At the r2SCAN+rVV10 level, NaK₅O₂Se (space group P4/mmm, #123) shows a nearest neighbours (Na–O) of 2.16 Å, a nearest neighbours (K–O) of 2.63 Å and a nearest neighbours (K–Se) of 3.40 Å.

At the r2SCAN meta-GGA level, SnMgSrBa (space group F-43m, #216) shows a nearest neighbours (Ba–Mg) of 3.61 Å, a nearest neighbours (Ba–Sn) of 3.61 Å and a nearest neighbours (Sr–Mg) of 3.61 Å.

At the r2SCAN meta-GGA level, AlMg₅ (space group P1, #1) shows a nearest neighbours (Mg–Al) of 3.02 Å and a nearest neighbours (Mg–Mg) of 3.02 Å.

At the r2SCAN+rVV10 level, La₅SrTe₆ (space group C2/m, #12) shows a nearest neighbours (La–Te) of 3.23 Å and a nearest neighbours (Sr–Te) of 3.24 Å.

According to r2SCAN meta-GGA, Au₂CaP₄ (space group Fddd, #70) has a nearest neighbours (P–P) of 2.22 Å, a nearest neighbours (Au–P) of 2.34 Å and a nearest neighbours (Ca–P) of 3.09 Å.

According to r2SCAN+rVV10, SnSc₃Rb₃Se₈ (space group R-3m, #166) has a nearest neighbours (Sc–Se) of 2.72 Å, a nearest neighbours (Sn–Se) of 2.73 Å and a nearest neighbours (Rb–Se) of 3.38 Å.

According to r2SCAN meta-GGA, Al₂SnB₂O₆F₂ (space group I4₁/amd, #141) has a nearest neighbours (B–O) of 1.37 Å, a nearest neighbours (Al–F) of 1.82 Å and a nearest neighbours (Sn–O) of 2.26 Å.

At the r2SCAN meta-GGA level, AuPd₅ (space group C2/m, #12) shows a nearest neighbours (Pd–Pd) of 2.78 Å and a nearest neighbours (Pd–Au) of 2.79 Å.

According to r2SCAN meta-GGA, SnScF₅ (space group Immm, #71) has a nearest neighbours (Sc–F) of 1.99 Å and a nearest neighbours (Sn–F) of 2.30 Å.

According to r2SCAN+rVV10, Y₄SiAsTe₂ (space group P2/m, #10) has a nearest neighbours (Y–Si) of 2.85 Å, a nearest neighbours (Y–As) of 2.89 Å and a nearest neighbours (Y–Te) of 3.11 Å.

At the r2SCAN meta-GGA level, K₂C₃O₃N₃H (space group Cmcm, #63) shows a nearest neighbours (N–H) of 1.02 Å, a nearest neighbours (C–O) of 1.26 Å, a nearest neighbours (C–N) of 1.34 Å and a nearest neighbours (K–O) of 2.78 Å.

At the r2SCAN meta-GGA level, Sr3Ag3Ga8 (space group Immm) shows a nearest neighbours (Ga–Ga) of 2.65 Å, a nearest neighbours (Ag–Ga) of 2.70 Å and a nearest neighbours (Sr–Ga) of 3.19 Å.

At the r2SCAN+U level, NiMgLa₂O₆ (space group R-3, #148) shows a nearest neighbours (Ni–O) of 1.87 Å, a nearest neighbours (Mg–O) of 2.02 Å and a nearest neighbours (La–O) of 2.46 Å.

According to r2SCAN meta-GGA, InMnTi₂ (space group P4/mmm, #123) has a nearest neighbours (Ti–Mn) of 2.64 Å and a nearest neighbours (Ti–In) of 2.96 Å.

At the r2SCAN meta-GGA level, CuNiZrSc (space group F-43m, #216) shows a nearest neighbours (Sc–Ni) of 2.78 Å, a nearest neighbours (Zr–Cu) of 2.78 Å and a nearest neighbours (Zr–Ni) of 2.78 Å.

At the r2SCAN+rVV10 level, SnBiKCl₆ (space group P4₂nm, #102) shows a nearest neighbours (Bi–Cl) of 2.71 Å, a nearest neighbours (Sn–Cl) of 2.81 Å and a nearest neighbours (K–Cl) of 3.01 Å.